Computed values

[r²SCAN shifted to the HSE06 gap] CuAl2AsSe2 (I-4m2, No. 119): zero-frequency electronic refractive index = 2.61, high-frequency dielectric constant ε∞ = 6.80, real part of the complex refractive index at 589 nm = 2.81, long-wavelength refractive-index anisotropy = 0.050, 589 nm birefringence = 0.112, E_onset (direct absorption, α = 1/μm) = 1.95 eV
[r²SCAN shifted to the HSE06 gap] CaMgTi2O6 (C2/c, No. 15): zero-frequency electronic refractive index = 1.91, high-frequency dielectric constant ε∞ = 3.65, real part of the complex refractive index at 589 nm = 1.95, long-wavelength refractive-index anisotropy = 0.115, 589 nm birefringence = 0.122, Abbe number = 37